First-principles data

At the r²SCAN level, LiPuO4 (P21/c, monoclinic) shows a conventional cell volume (Z = 2) of 155.0 Å³.
At the PBEsol level, MgScGaC2 (P-4m2, tetragonal) shows a unit cell volume (5 atoms) of 71.83 Å³.
At the SevenNet-0 (machine-learned potential) level, BaSnHf2O6 (P4/mmm, tetragonal) shows a unit-cell volume (Z = 1) of 145.4 Å³.
According to LDA, HoHfGe (P4/nmm, tetragonal) has a cell volume of 126.4 Å³ and a number of atoms in the cell of 6.